Simulation summary

With HSE06, we obtain for Be2MgZnGe4N8 (Pm) a cell volume of 165.8 Å³ and a number of formula units Z of 1.

With LDA, we obtain for GaN (P63/mmc) a cell volume of 58.90 Å³ and a number of atoms in the cell of 4.

Calculations on CuAlSnTe4 (I-4) with r2SCAN+SOC yield a cell volume of 445.2 Å³ and a number of atoms in the cell of 14.

With GFN1-xTB (tight binding), we obtain for GaAl3P3Sb (R3m) a cell volume (hexagonal axes) of 539.1 Å³ and a number of formula units Z of 3.

Calculations on Zn2PdO3 (P42/mmc) with r2SCAN yield a cell volume (Z = 2) of 145.1 Å³.

Calculations on NaAlSi (P4/nmm) with PBE+D3(BJ) yield a cell volume of 119.8 Å³, a number of atoms in the cell of 6 and a volume per atom of 19.97 Å³.

Calculations on CsRbAgP (P21/m) with HSE06 yield a cell volume (Z = 2) of 270.4 Å³.

With r2SCAN0, we obtain for Pd (Fm-3m) a cell volume of 59.24 Å³ and a number of atoms in the cell of 4.

Calculations on Ca3P3N7 (C222_1) with r2SCAN yield a cell volume of 649.5 Å³, a number of formula units Z of 4 and a volume per atom of 12.49 Å³.

Calculations on Rb2CuBr2Cl2 (Cmce) with r2SCAN+rVV10 yield a cell volume (28 atoms) of 823.5 Å³.

Calculations on Ca3Au5 (P-62m) with PBEsol yield a cell volume of 177.3 Å³, a number of formula units Z of 1 and a volume per atom of 22.16 Å³.

Calculations on SrCd3F8 (Pm-3m) with r2SCAN yield a cell volume of 165.2 Å³ and a number of atoms in the cell of 12.

Calculations on YTi2Ir2 (Fmmm) with HSE06 yield a cell volume (20 atoms) of 381.3 Å³.

With PBEsol, we obtain for Li2MgSn (Fm-3m) a cell volume (16 atoms) of 292.2 Å³.

Calculations on LiFeO2 (R3m) with PBE (remark: not the ground state) yield a cell volume (hexagonal axes, Z = 3) of 116.3 Å³ and a volume per atom of 9.693 Å³.

With SevenNet-l3i5 (machine-learned potential), we obtain for AlPb2NbO6 (Pmm2) a cell volume (10 atoms) of 128.1 Å³ and a volume per atom of 12.81 Å³.

Calculations on CoCr3Te6 (P-31m) with r2SCAN yield a cell volume of 246.0 Å³ and a number of formula units Z of 1.

Calculations on LaBiPo (P4/nmm) with r2SCAN+rVV10 yield a cell volume (Z = 2) of 202.1 Å³ and a volume per atom of 33.69 Å³.

Calculations on β-FeB (Pnma) with r2SCANh yield a cell volume of 66.96 Å³ and a number of atoms in the cell of 8.

With r2SCAN, we obtain for YMgAuO3 (P2_1/c) a cell volume of 346.1 Å³ and a number of formula units Z of 4.

Calculations on TlGeClF2 (P2_1/m) with PBE yield a cell volume (Z = 2) of 257.3 Å³.

With SevenNet-l3i5 (machine-learned potential), we obtain for MgSb2O6 (P-31m) a cell volume (9 atoms) of 109.9 Å³.

With LDA, we obtain for TbNiSb (F-43m) a cell volume (12 atoms) of 240.5 Å³ and a volume per atom of 20.04 Å³.

With PBEsol, we obtain for Be2C (Fm-3m) a cell volume of 80.07 Å³ and a number of atoms in the cell of 12.

With MACE-MPA-0 (machine-learned potential), we obtain for fluorite-type SrCl2 (Fm-3m) a cell volume (Z = 4) of 347.3 Å³.

Calculations on CuAuZnGeS4 (I-4) with OFR2 yield a cell volume (16 atoms) of 313.1 Å³.

With r2SCAN+U, we obtain for Co2FeOsO6 (R3) a cell volume (hexagonal axes) of 314.4 Å³ and a number of formula units Z of 3.

With BEEF-vdW, we obtain for Ta2Pt2In (I4/mmm) a cell volume (10 atoms) of 184.1 Å³.

Calculations on C24H18Cl4N2O8 (P-1) with r2SCAN+rVV10 yield a cell volume (56 atoms) of 572.9 Å³.

With PBE+D3(BJ), we obtain for rock-salt LuS (Fm-3m) a cell volume of 148.9 Å³ and a number of formula units Z of 4.

With PBEsol, we obtain for CdHgSSe (R3m) a cell volume (hexagonal axes) of 322.2 Å³, a number of formula units Z of 3 and a volume per atom of 26.85 Å³.

With PBE, we obtain for KSbSe2 (C2/c) a cell volume of 560.8 Å³ and a number of atoms in the cell of 16.